Crystal & Space group & Theory & Result \\
\hline
trigonal HfNbSe$_{3}$Te & P3m1 & LDA+SOC & DOS within ~0.2 eV of E$_{F}$ 0.555 states/eV per atom \\
tetragonal CoIn$_{6}$Ni & P4/mmm & PBEsol & DOS within ~0.2 eV of E$_{F}$ 0.566 states/eV per atom; spin polarization ratio near the Fermi energy -1.94 %; highest spin moment of any atom 0.545 μ_B \\